compound, space group, case, method, remark, static dielectric constant κ
YInSe3, "P3m1, trigonal", -, r2SCAN and r2SCAN+rVV10, -, 12.0
K3VO4, "I-42m, tetragonal", -, DFT-PBEsol, -, 6.2
Ru3As7P5, P1, "+3% uniaxial strain along [010], other dimensions held", DFT-PBEsol, doubtful, 26.8
wurtz-kesterite Li2CoSnS4, -, -, r2SCAN and PBEsol+U, -, 8.0
Ba2Cu2ThS5, C2/m, -, DFT (r2SCAN), -, 13.9
BaSr2CaS4, "P2/m, monoclinic", -, DFT-PBEsol, -, 13.9
BaSrAuAs, F-43m, -, r2SCAN and r2SCAN+rVV10, -, 30.8
BiSb3O8, "C2, monoclinic", +1% biaxial strain in the (001) plane, DFT-PBEsol, -, 23.3
LiErSe2, "R-3m, rhombohedral", -, DFT (r2SCAN), -, 18.6
LiH2AsO4, Pna21, -, DFT (r2SCAN), -, 5.1
NaBaIrH6, F-43m, -, DFT (r2SCAN), -, 9.3
Co2GeF8, "P-1, triclinic", -, r2SCAN+U and HSE06, -, 6.3